First-principles data

Within r²SCAN, harmonic, at constant volume, SrAg$_{9}$Ga$_{2}$ (#141) is found to have a constant-volume heat capacity at 298 K (r2SCAN, harmonic approximation) of 293 J/(mol K).

Within r²SCAN+rVV10, harmonic, at constant volume, Rb2In2As2O (C2/m) is found to have a constant-volume heat capacity at 298 K (r2SCAN, harmonic approximation) of 165.2 J/(mol K).

normal spinel magnesium orthotitanate (Mg2TiO4) was studied in r²SCAN, harmonic, at constant volume, where its constant-volume heat capacity at 298 K (r2SCAN, harmonic approximation) equals 126.0 J/(mol K). Experiment gives Mg2TiO4 (Fd-3m) a heat capacity of 129 J/(mol K) (298 K).

Within r²SCAN, harmonic, at constant volume, TaVB$_{3}$ (#63) is found to have a constant-volume heat capacity at 298 K (r2SCAN, harmonic approximation) of 83.0 J/(mol K).